## YMgAlSe4 (Imma), Y on Mg's site
r2SCAN+rVV10 with HSE06 band edges results
remark: Its formation energy is below zero at every Fermi level, so either the crystal takes up this defect in bulk, or a competing phase that would limit it isn't listed
trap level Et − Ev (1+/0): 1.37 eV
trap depth Ec − Et (1+/0): 0.02 eV

## AgCuCrF6 (C2/c), (110) surface, ending in Cu (out of CuCrF) over 2 F (out of 3 F), F (out of 3 F), CrF (out of CuCrF) and F, from the bulk band edges
HSE results
CBM depth below vacuum: 2.75 eV

## MgBiNaCl6 (P-31c)
r2SCAN shifted to the HSE06 gap with spin–orbit coupling results
energy at which direct absorption first reaches 1 per micrometre: 3.95 eV
calculated blueshift of the absorption onset from the bandgap: 0.03 eV
energy at which direct absorption first reaches 10 per micrometre: 3.95 eV
direct optical absorption coefficient α at λ = 589 nm: 0.00 per μm
ideal solar cell efficiency for a 0.5 μm thick absorber with direct absorption only: 0.0 %

## Ce2H4S (R-3m)
r²SCAN results
E_hull: 0.0 meV atom⁻¹
cohesion energy: 4.03 eV atom⁻¹
volumetric mass density: 5.37 g cm⁻³

## SiO2 (silica) (C222)
r²SCAN results
dominant Raman mode frequency: 275 cm-1
strongest Raman peak area as % of total spectral area: 13
scattering efficiency per unit path length and solid angle of the strongest Raman peak: 5.7 ×10⁻⁹ per cm per sr
summed Raman efficiency ΣS_i (all peaks): 44 ×10⁻⁹ per cm per sr
Tr(ε∞)/3: 1.95
expt.: SiO2 (amorphous): electronic permittivity = 2.25

## AuAg3Ca4 (Pmm2)
r²SCAN results
elastic modulus c11: 48.6 GPa
elastic modulus c12: 33.4 GPa
elastic modulus c13: 32.2 GPa
elastic modulus c22: 66.1 GPa
elastic modulus c23: 37.8 GPa
elastic modulus c33: 60.4 GPa

## Bi2MnSbO8 (Cmmm)
r2SCAN+U results
main component Vzz of the EFG tensor at Bi: 10.9 ×10²¹ V/m²
EFG asymmetry (Bi): 0.14
absolute value of the nuclear quadrupole coupling constant of bismuth: 112 MHz
max. NQR freq. (Bi): 18.6 MHz
main component Vzz of the EFG tensor at Mn: -0.55 ×10²¹ V/m²
EFG asymmetry (Mn): 0.93

## Sc2SeS2 (Immm), Se self-interstitial
r2SCAN with HSE06 band edges results
remark: further charges may be stable
trap level Et − Ev (4+/3+): 0.06 eV
trap depth Ec − Et (4+/3+): 2.07 eV
trap level Et − Ev (3+/0): 0.22 eV
trap depth Ec − Et (3+/0): 1.90 eV
trap level Et − Ev (0/1-): 1.92 eV
trap depth Ec − Et (0/1-): 0.21 eV

## tetragonal XeIF7 (112)/cubic LiCl (100) stack, coincidence cell 2
r2SCAN+rVV10 with HSE06 band edges results
valence band discontinuity ΔEv (positive if higher in the film): -1.79 eV
conduction band discontinuity ΔEc (positive if higher in the film): -4.99 eV

## SnInCu (R-3m)
GGA-PBEsol results
cell volume per atom: 21.0 Å3/atom

## PdCa2 (I4/mcm)
r²SCAN results
interband contribution to ε2 at 3 eV: 4.3
interband contribution to ε2 at 5 eV: 3.6

## Mn2CaO4 (Pbcn)
r2SCAN+U results
magnetization M: 0.00 μB per atom

## TiSi2 (I4/mmm)
r²SCAN results
magnetization M: 0.00 μB per atom

## SiSe2 (silicon diselenide) (I-42d)
r2SCAN+rVV10 results
Si 3p orbital occupancy per atom: 2.3
Se 4p orbital occupancy per atom: 4.4
occupied Se 4p band centre relative to the VBM: -2.28 eV

## Zn4Rh5Mg (P4/mmm), (110) surface, 6.4-Å-thick slab
HSE results
remark: doubtful: it includes the strain energy of another functional's geometry
E_surf: 1.82 J m-2

## LiSCN (lithium thiocyanate) (Pnma)
r2SCAN+rVV10 results
N a-axis RMS displacement at 298 K: 0.134 Å
rms vibrational amplitude of N in the b direction at 298 K: 0.177 Å
root-mean-square displacement of nitrogen along the c axis at 298 K: 0.122 Å
S a-axis RMS displacement at 298 K: 0.128 Å
rms vibrational amplitude of S in the b direction at 298 K: 0.150 Å
root-mean-square displacement of sulfur along the c axis at 298 K: 0.117 Å